Crystal & Space group & Functional & Result \\
\hline
Cs2Na2PBr & P4mm & PET-MAD-S 1.6 (machine-learned potential) & conventional cell volume (6 atoms) 210.9 Å³ \\
CsCl-type CaPd & - & DFT-r2SCAN & conventional cell volume 42.94 Å³; number of formula units Z 1 \\
cubic HfO2 & - & r²SCAN+D3(BJ) & conventional cell volume 128.6 Å³; number of formula units Z 4; volume per atom 10.72 Å³ \\
PrNi3In6 & Pmmn & DFT-r2SCAN & cell volume V (20 atoms) 398.4 Å³ \\
ScNiAl & P-62m & DFT-r2SCAN & unit-cell volume (Z = 3) 141.6 Å³ \\
Y2Au2Zn3 & C2/m & HSE12 & cell volume 278.7 Å³; number of atoms in the cell 14 \\
CsKCoO3 & Aem2 & r²SCAN+U & unit-cell volume 481.9 Å³; number of atoms in the cell 24 \\
RbMgScCl6 & P312 & r²SCAN+rVV10 & conventional cell volume 260.6 Å³; number of atoms in the cell 9 \\
PrO(NO3) & Pcca & r²SCAN+rVV10 & volume of the unit cell 298.6 Å³; number of formula units Z 4 \\
TiRhAl2 & P-6m2 & DFT-PBEsol & unit cell volume 60.17 Å³; number of atoms in the cell 4 \\
K2BeGeTe4 & I-4 & rSCAN & cell volume V (16 atoms) 540.4 Å³ \\
WMoCSi & P3m1 & DFT-r2SCAN & cell volume 50.00 Å³; number of formula units Z 1 \\